Calculated properties

## triclinic C₁₆H₁₂F₄N₂O₃S (#2)
r2SCAN+rVV10 results
unit cell volume (76 atoms): 755.4 Å³

## tetragonal AlCs₂Br₅ (#140)
r2SCAN+rVV10 results
volume of the conventional unit cell (32 atoms): 1393 Å³

## Al3P2As (I-4m2)
r2SCAN+D4 results
unit cell volume (Z = 2): 252.5 Å³

## tetragonal ZnPt₂Fe (#139)
r2SCAN meta-GGA results
cell volume (8 atoms): 112.8 Å³
volume per atom: 14.10 Å³